Simulation summary

Zr2AgIn (I4/mmm) by r2SCAN => unscreened plasma energy of free electrons 4.56 eV, least unscreened plasma energy over polarisations 3.15 eV, lowest plasmon 12.99 eV, sunlight absorbed by an opaque piece 45 %, daylight through a 10 nm film 31 %, width of hyperbolic range 0.00 eV
La2NiRu2 (Immm) by r2SCAN => unscreened plasma energy of free electrons 4.31 eV, least unscreened plasma energy over polarisations 2.69 eV, lowest plasmon 10.39 eV, sunlight absorbed by an opaque piece 41 %, daylight through a 10 nm film 15 %, width of hyperbolic range 0.00 eV
Y6InAs2Te3 (C2/m) by r2SCAN+rVV10 => unscreened plasma energy of free electrons 2.80 eV, least unscreened plasma energy over polarisations 2.39 eV, lowest plasmon 15.57 eV, sunlight absorbed by an opaque piece 61 %, daylight through a 10 nm film 52 %, width of hyperbolic range 0.00 eV
YRh2Sn (Fm-3m) by r2SCAN => unscreened plasma energy of free electrons 4.34 eV, lowest plasmon 13.64 eV, sunlight absorbed by an opaque piece 49 %, daylight through a 10 nm film 35 %, mean interband ε2 from 800 to 2500 nm 17
MnPt6In (P4/mmm) by r2SCAN => unscreened plasma energy of free electrons 5.33 eV, least unscreened plasma energy over polarisations 5.18 eV, plasmonic quality −ε1/ε2 at 633 nm 0.03, sunlight absorbed by an opaque piece 36 %, daylight through a 10 nm film 16 %, width of hyperbolic range 0.00 eV
Y5NiAg4 (P4/mmm) by r2SCAN => unscreened plasma energy of free electrons 4.95 eV, least unscreened plasma energy over polarisations 4.78 eV, lowest plasmon 11.56 eV, plasmonic quality −ε1/ε2 at 633 nm 0.47, sunlight absorbed by an opaque piece 39 %, daylight through a 10 nm film 51 %
IrInSb (F-43m) by r2SCAN => unscreened plasma energy of free electrons 5.57 eV, lowest plasmon 14.01 eV, plasmonic quality −ε1/ε2 at 633 nm 0.11, sunlight absorbed by an opaque piece 42 %, daylight through a 10 nm film 35 %, mean interband ε2 from 800 to 2500 nm 25
Ca2Ga3Al2 (C2/m) by r2SCAN => unscreened plasma energy of free electrons 4.53 eV, least unscreened plasma energy over polarisations 3.05 eV, lowest plasmon 13.06 eV, plasmonic quality −ε1/ε2 at 633 nm 0.02, sunlight absorbed by an opaque piece 38 %, daylight through a 10 nm film 17 %
La4RhPd3 (Pmm2) by r2SCAN => unscreened plasma energy of free electrons 4.19 eV, least unscreened plasma energy over polarisations 3.49 eV, lowest plasmon 10.68 eV, sunlight absorbed by an opaque piece 46 %, daylight through a 10 nm film 27 %, width of hyperbolic range 0.00 eV
Sc8CO3N4 (R-3m) by r2SCAN => unscreened plasma energy of free electrons 4.42 eV, least unscreened plasma energy over polarisations 4.36 eV, lowest plasmon 1.65 eV, width of clear window above plasmon 0.24 eV, sunlight absorbed by an opaque piece 55 %, daylight through a 10 nm film 72 %
Ru2FeSn (Fm-3m) by r2SCAN => unscreened plasma energy of free electrons 4.82 eV, lowest plasmon 9.03 eV, sunlight absorbed by an opaque piece 45 %, daylight through a 10 nm film 14 %, mean interband ε2 from 800 to 2500 nm 14
Ba2CuAsP (Cmc21) by r2SCAN+rVV10 => unscreened plasma energy of free electrons 2.04 eV, least unscreened plasma energy over polarisations 0.63 eV, lowest plasmon 9.45 eV, sunlight absorbed by an opaque piece 67 %, daylight through a 10 nm film 53 %, width of hyperbolic range 0.44 eV
YIn2 (I4_1/amd) by r2SCAN => unscreened plasma energy of free electrons 3.38 eV, least unscreened plasma energy over polarisations 2.36 eV, lowest plasmon 12.28 eV, plasmonic quality −ε1/ε2 at 633 nm 0.37, sunlight absorbed by an opaque piece 35 %, daylight through a 10 nm film 20 %
BaAu2GaSi (P4/nmm) by r2SCAN => unscreened plasma energy of free electrons 4.93 eV, least unscreened plasma energy over polarisations 4.39 eV, lowest plasmon 11.79 eV, plasmonic quality −ε1/ε2 at 633 nm 0.28, sunlight absorbed by an opaque piece 38 %, daylight through a 10 nm film 28 %
Tb2Ni2In (Cmmm) by r2SCAN => unscreened plasma energy of free electrons 4.35 eV, least unscreened plasma energy over polarisations 2.75 eV, lowest plasmon 12.58 eV, plasmonic quality −ε1/ε2 at 633 nm 0.32, sunlight absorbed by an opaque piece 40 %, daylight through a 10 nm film 29 %
Y2PdAl (P4/mmm) by r2SCAN => unscreened plasma energy of free electrons 3.65 eV, least unscreened plasma energy over polarisations 3.26 eV, lowest plasmon 12.74 eV, plasmonic quality −ε1/ε2 at 633 nm 0.20, sunlight absorbed by an opaque piece 43 %, daylight through a 10 nm film 29 %
Li2PdBr5 (Cmcm) by r2SCAN+rVV10 => unscreened plasma energy of free electrons 2.37 eV, least unscreened plasma energy over polarisations 0.16 eV, lowest plasmon 2.40 eV, interband onset 0.49 eV, width of clear window above plasmon 0.00 eV, sunlight absorbed by an opaque piece 63 %
Ti6NiRh (I4/mmm) by r2SCAN => unscreened plasma energy of free electrons 3.34 eV, least unscreened plasma energy over polarisations 2.83 eV, lowest plasmon 16.10 eV, plasmonic quality −ε1/ε2 at 633 nm 0.17, sunlight absorbed by an opaque piece 39 %, daylight through a 10 nm film 25 %
Y6Bi5Se (C2/m) by r2SCAN+rVV10 => unscreened plasma energy of free electrons 2.95 eV, least unscreened plasma energy over polarisations 2.88 eV, lowest plasmon 0.74 eV, width of clear window above plasmon 0.04 eV, sunlight absorbed by an opaque piece 61 %, daylight through a 10 nm film 32 %
Sc2Ir12Si7 (P-6) by r2SCAN => unscreened plasma energy of free electrons 1.97 eV, least unscreened plasma energy over polarisations 1.37 eV, lowest plasmon 23.19 eV, sunlight absorbed by an opaque piece 46 %, daylight through a 10 nm film 19 %, width of hyperbolic range 0.00 eV
Pd7InSi2 (I4/mmm) by r2SCAN => unscreened plasma energy of free electrons 4.86 eV, least unscreened plasma energy over polarisations 4.68 eV, plasmonic quality −ε1/ε2 at 633 nm 0.35, sunlight absorbed by an opaque piece 37 %, daylight through a 10 nm film 26 %, width of hyperbolic range 0.00 eV
Sc2MgPd4Al (P4/mmm) by r2SCAN => unscreened plasma energy of free electrons 5.89 eV, least unscreened plasma energy over polarisations 5.78 eV, lowest plasmon 12.13 eV, plasmonic quality −ε1/ε2 at 633 nm 0.49, sunlight absorbed by an opaque piece 34 %, daylight through a 10 nm film 50 %
Pd2AgBi (P4/mmm) by r2SCAN => unscreened plasma energy of free electrons 5.07 eV, least unscreened plasma energy over polarisations 4.94 eV, plasmonic quality −ε1/ε2 at 633 nm 0.21, sunlight absorbed by an opaque piece 36 %, daylight through a 10 nm film 21 %, width of hyperbolic range 0.00 eV
PrRuSi (P4/nmm) by r2SCAN => unscreened plasma energy of free electrons 3.59 eV, least unscreened plasma energy over polarisations 3.35 eV, lowest plasmon 7.93 eV, sunlight absorbed by an opaque piece 50 %, daylight through a 10 nm film 26 %, width of hyperbolic range 0.00 eV